- zinc-blende ZnSe, ε_[001] = +1.5%, uniaxial: r2SCAN+D3(BJ)-ATM static dielectric constant 9.4 [experimental value: unstrained ZnSe (F-43m): static permittivity = 9.1 (unclamped)]
- LaGeSi (Imma): r2SCAN meta-GGA CIELAB lightness L* 78, redness (a*) 2, CIELAB yellow-blue coordinate b* 7, CIE 1976 a,b chroma 7
- K2ZnBr4 (potassium tetrabromozincate) (P21, No. 4): r2SCAN+rVV10 bulk elastic modulus 14 GPa
- LaAgOS (lanthanum silver oxysulfide) (P4/nmm, No. 129): DFT (PBEsol) bulk elastic modulus 84 GPa